DFT results

## antimony selenide (Sb2Se3), atomically thin sheet
DFT (LDA) results
VBM depth below vacuum: 5.38 eV

## SnTe2S6(40-1) surface [C2/m], S-terminated, with Te beneath, from the bulk band edges
DFT-HSE06 results
VBM depth below vacuum: 6.00 eV

## IrBiTe [P213], (001) surface, 9.8 Å film
TASK results
VBM depth below vacuum: 4.46 eV

## Si2NCl5 [P21/c], (001) surface, ending in Cl over Cl, Cl, Si and N, from the bulk band edges
DFT-HSE06 results
VBM depth below vacuum: 8.52 eV

## potassium hexabromoselenate (K2SeBr6) [P4/mnc], (101) slab, Br-terminated, with KBr beneath, from the bulk band edges
r2SCAN+rVV10 results
VBM depth below vacuum: 6.52 eV

## Al2PSb [R3m], (11-20) surface, 6.2 Å film
r2SCAN+D3(BJ)-ATM+SOC results
VBM depth below vacuum: 5.27 eV

## ditellurium pentoxide (Te2O5) [P2_1], (001) slab, O-terminated, with Te beneath, from the bulk band edges
DFT-r2SCAN results
VBM depth below vacuum: 7.65 eV

## Sr2ZnAsP(100) surface [Cmc2_1], Sr2ZnAsP-terminated, with Sr2ZnAsP beneath, from the bulk band edges
DFT-HSE06 results
VBM depth below vacuum: 3.74 eV

## SrCd2Sb2 [P-3m1], (10-11) surface
r2SCAN+rVV10 results
VBM depth below vacuum: 4.00 eV

## Sb2AsSe2(100) surface [C2/m], Se-terminated, with Sb and As beneath, from the bulk band edges
r2SCAN+rVV10 results
VBM depth below vacuum: 4.94 eV

## MnTiO4(10-1) surface [P2_1/c], terminated by 2 O, with MnTi beneath, from the bulk band edges
r2SCAN+U results
VBM depth below vacuum: 7.75 eV

## Nb2Pd3S8 [Pbam], (110) surface, ending in Pd over S, S and Nb, from the bulk band edges
DFT-HSE06 results
VBM depth below vacuum: 6.01 eV

## Cs2PdH4(100) surface [P4_2/mnm], t_film = 9.2 Å
WC results
VBM depth below vacuum: 4.04 eV

## La6RhGe2S14(010) surface [P1], S-terminated, with S and La beneath, from the bulk band edges
DFT-r2SCAN results
VBM depth below vacuum: 4.76 eV

## La3FeSiS7(10-10) surface [P6_3], terminated by half a layer of Fe, with S beneath, from the bulk band edges
DFT-r2SCAN results
VBM depth below vacuum: 3.65 eV

## Ba3V4O13(20-1) surface [C2/c], O-terminated, with O and VO3 beneath, from the bulk band edges
DFT-HSE06 results
VBM depth below vacuum: 8.54 eV

## Na2Sn(OH)6 [R-3], (0001) surface, ending in 3 H over 3 O, from the bulk band edges
DFT-HSE06 results
VBM depth below vacuum: 6.52 eV

## La3BeInS7(10-10) surface [P6_3]
DFT-r2SCAN results
VBM depth below vacuum: 5.35 eV

## AgScCr2O8(100) surface [I-4m2], O-terminated, with O and AgScCr2O4 beneath, from the bulk band edges
DFT-HSE06 results
VBM depth below vacuum: 7.23 eV

## Sr4AlTaO8(111) surface [Cmmm], terminated by half a layer of O, with 2 Sr beneath, from the bulk band edges
DFT-HSE06 results
VBM depth below vacuum: 4.89 eV

## Pt3TeSe5 [R3], atomically thin sheet, 1L
rVV10 results
remark: doubtful
VBM depth below vacuum: 5.75 eV

## P2TeSe2(201) surface [C2/m]
r2SCAN+rVV10 results
VBM depth below vacuum: 4.89 eV

## BaZnS2 [Pnma], (101) surface, ending in Ba over Zn, from the bulk band edges
r2SCAN+rVV10 results
VBM depth below vacuum: 4.88 eV

## ordered Hg0.5Cd0.5S(010) surface [Pmn2_1], HgS-terminated, with HgS beneath, from the bulk band edges
DFT-HSE06 results
VBM depth below vacuum: 6.33 eV

## low-cristobalite aluminum phosphate(110) surface [C222_1]
DFT-r2SCAN results
VBM depth below vacuum: 8.38 eV

## copper zinc silicon sulfide (Cu2ZnSiS4) [Pmn2_1], (010) slab
r2SCAN+rVV10 results
VBM depth below vacuum: 5.11 eV

## LiCuVO4 [Imma], (001) surface, ending in half a plane of Li over 2 O, from the bulk band edges
DFT-HSE06 results
VBM depth below vacuum: 7.79 eV

## Ba2SrWO6 [C2/m], (11-1) surface, ending in O over SrWO2, from the bulk band edges
DFT-HSE06 results
VBM depth below vacuum: 6.20 eV

## Ba2CaTe3(10-12) surface [P-3m1], Ba2CaTe3-terminated, with Ba2CaTe3 beneath, from the bulk band edges
DFT-HSE06 results
VBM depth below vacuum: 4.76 eV

## KBiO2(010) surface [C2/c]
DFT-r2SCAN results
VBM depth below vacuum: 4.01 eV

## CuMg2InS4(001) surface [I-42m], terminated by half a layer of CuIn, with 2 S beneath, from the bulk band edges
DFT-r2SCAN results
VBM depth below vacuum: 4.79 eV

## Rb2Na2Sn2Sb2BrCl [P-3m1], (10-14) surface
r2SCAN+rVV10 results
VBM depth below vacuum: 3.60 eV